DFT results

hexagonal ordered CaZnGe0.5Sn0.5 (P-6m2, hexagonal)
functional: DFT (PBEsol)
unit cell volume: 133.6 Å³
number of atoms in the cell: 6
volume per atom: 22.27 Å³

rhombohedral GaAl3As4 (R3m, rhombohedral)
functional: GFN1-xTB (tight binding)
unit cell volume (hexagonal axes): 534.1 Å³
number of formula units Z: 3
volume per atom: 22.25 Å³

3R-niobium disulphide
functional: r²SCAN+rVV10
unit cell volume (hexagonal axes, 9 atoms): 176.5 Å³

rhombohedral RbTl(SO4)2 (R32, rhombohedral)
functional: DFT (r2SCAN)
conventional cell volume (hexagonal axes, 36 atoms): 539.6 Å³

rhombohedral Co2FeNiS6 (R3, rhombohedral)
functional: SevenNet-l3i5 (machine-learned potential)
unit cell volume (hexagonal axes): 424.9 Å³
number of formula units Z: 3

tetragonal Sr2NbPbO6 (P4/mmm, tetragonal)
functional: DFT-LDA
unit-cell volume: 140.7 Å³
number of formula units Z: 1
volume per atom: 14.07 Å³

KPdS2 (C2/m)
functional: r²SCAN+rVV10
volume of the conventional unit cell: 361.1 Å³
number of formula units Z: 4
volume per atom: 22.57 Å³

rhombohedral ZnSnAsSb (R3m, rhombohedral)
functional: DFT (r2SCAN)
conventional cell volume (hexagonal axes): 339.6 Å³
number of formula units Z: 3